First-principles data

With PET-MAD-S 1.6 (machine-learned potential), we obtain for SrRaSTe in P2<sub>1</sub>/m, No. 11 (Pm ordered phase, 50% dissimilar pairs) an atomic volume of 36 Å³/atom.
Calculations on CuPd<sub>2</sub>Pt<sub>3</sub> in P-3m1, No. 164 (at 9 gigapascals) with DFT-LDA yield an atomic volume of 14 Å³/atom.